Calculated properties

Crystal, Symmetry, Theory, Result
CaNi2(PO4)2, "C2/c, monoclinic", r2SCAN+U shifted to the HSE06 gap, threshold energy for direct absorption of 1 per micrometer 4.95 eV; calculated absorption onset relative to the band gap 0.43 eV; threshold energy for direct absorption of 10 per micrometer 5.47 eV; 589 nm absorption coefficient due to k-conserving transitions 0.00 per μm; ideal solar cell efficiency for a 0.5 μm thick absorber with direct absorption only 0.0 %
Ti3SnO8, "P2, monoclinic", r2SCAN shifted to the HSE06 gap, threshold energy for direct absorption of 1 per micrometer 4.29 eV; calculated absorption onset relative to the band gap 0.27 eV; threshold energy for direct absorption of 10 per micrometer 4.38 eV; 589 nm absorption coefficient due to k-conserving transitions 0.00 per μm; ideal solar cell efficiency for a 0.5 μm thick absorber with direct absorption only 0.0 %
RbNaNpBr6, P-31c, r2SCAN+rVV10 shifted to the HSE06 gap, threshold energy for direct absorption of 1 per micrometer 3.24 eV; calculated absorption onset relative to the band gap 0.10 eV; threshold energy for direct absorption of 10 per micrometer 3.87 eV; 589 nm absorption coefficient due to k-conserving transitions 0.00 per μm; ideal solar cell efficiency for a 0.5 μm thick absorber with direct absorption only 1.1 %
K3Al2H9, "P63/mmc, hexagonal", r2SCAN shifted to the HSE06 gap, threshold energy for direct absorption of 1 per micrometer 5.12 eV; calculated absorption onset relative to the band gap 0.98 eV; threshold energy for direct absorption of 10 per micrometer 6.20 eV; 589 nm absorption coefficient due to k-conserving transitions 0.00 per μm; ideal solar cell efficiency for a 0.5 μm thick absorber with direct absorption only 0.0 %
C8H6AgF6N4P, "Fdd2, orthorhombic", r2SCAN+rVV10 shifted to the HSE06 gap, threshold energy for direct absorption of 1 per micrometer 3.76 eV; calculated absorption onset relative to the band gap 0.02 eV; threshold energy for direct absorption of 10 per micrometer 4.15 eV; 589 nm absorption coefficient due to k-conserving transitions 0.00 per μm; ideal solar cell efficiency for a 0.5 μm thick absorber with direct absorption only 0.4 %
Rb4GaBr7, C2, r2SCAN+rVV10 shifted to the HSE06 gap, threshold energy for direct absorption of 1 per micrometer 3.84 eV; calculated absorption onset relative to the band gap 0.10 eV; 589 nm absorption coefficient due to k-conserving transitions 0.00 per μm; ideal solar cell efficiency for a 0.5 μm thick absorber with direct absorption only 0.3 %
KTlPtF6, "P-31c, trigonal", r2SCAN shifted to the HSE06 gap, threshold energy for direct absorption of 1 per micrometer 4.32 eV; calculated absorption onset relative to the band gap 0.16 eV; threshold energy for direct absorption of 10 per micrometer 4.52 eV; 589 nm absorption coefficient due to k-conserving transitions 0.00 per μm; ideal solar cell efficiency for a 0.5 μm thick absorber with direct absorption only 0.0 %
RbNa2SbS4, "I-42m, tetragonal", r2SCAN+rVV10 shifted to the HSE06 gap, threshold energy for direct absorption of 1 per micrometer 3.76 eV; calculated absorption onset relative to the band gap 0.25 eV; threshold energy for direct absorption of 10 per micrometer 4.01 eV; 589 nm absorption coefficient due to k-conserving transitions 0.00 per μm; ideal solar cell efficiency for a 0.5 μm thick absorber with direct absorption only 0.4 %
Cm4Zr3TiO14, R-3m, r2SCAN shifted to the HSE06 gap, threshold energy for direct absorption of 1 per micrometer 4.50 eV; calculated absorption onset relative to the band gap 0.43 eV; threshold energy for direct absorption of 10 per micrometer 5.19 eV; 589 nm absorption coefficient due to k-conserving transitions 0.00 per μm; ideal solar cell efficiency for a 0.5 μm thick absorber with direct absorption only 0.0 %
GdPaO4, "R-3m, rhombohedral", r2SCAN shifted to the HSE06 gap, threshold energy for direct absorption of 1 per micrometer 5.04 eV; calculated absorption onset relative to the band gap 0.05 eV; threshold energy for direct absorption of 10 per micrometer 5.52 eV; 589 nm absorption coefficient due to k-conserving transitions 0.00 per μm; ideal solar cell efficiency for a 0.5 μm thick absorber with direct absorption only 0.0 %
AgBi2VO6, "R3, rhombohedral", r2SCAN shifted to the HSE06 gap, threshold energy for direct absorption of 1 per micrometer 2.77 eV; calculated absorption onset relative to the band gap 0.11 eV; threshold energy for direct absorption of 10 per micrometer 2.80 eV; 589 nm absorption coefficient due to k-conserving transitions 0.00 per μm; ideal solar cell efficiency for a 0.5 μm thick absorber with direct absorption only 7.2 %
C16H13FN2O2, "P-1, triclinic", r2SCAN+rVV10 shifted to the HSE06 gap, threshold energy for direct absorption of 1 per micrometer 3.57 eV; calculated absorption onset relative to the band gap 0.10 eV; threshold energy for direct absorption of 10 per micrometer 4.44 eV; 589 nm absorption coefficient due to k-conserving transitions 0.00 per μm; ideal solar cell efficiency for a 0.5 μm thick absorber with direct absorption only 1.0 %